Simulation summary

r²SCAN+rVV10 gives BaSrMgP2 (Cmc21) an avg. Bader charge (Ba) of 1.34 e, an avg. Bader charge (Sr) of 1.38 e, an avg. Bader charge (Mg) of 1.57 e and an avg. Bader charge (P) of -2.14 e. r²SCAN+rVV10 gives FrPt2S3 (R-3m, No. 166) an avg. Bader charge (Fr) of 0.83 e, an avg. Bader charge (Pt) of 0.27 e and an avg. Bader charge (S) of -0.46 e. DFT-r2SCAN gives La5Fe2Cu (I4/mcm, No. 140) an avg. Bader charge (La) of 0.80 e, an avg. Bader charge (Fe) of -1.19 e and an avg. Bader charge (Cu) of -1.60 e. DFT-r2SCAN predicts that Sc3Pt2Ga4 (C2/m) has an avg. Bader charge (Sc) of 1.58 e, an avg. Bader charge (Pt) of -1.84 e and an avg. Bader charge (Ga) of -0.26 e.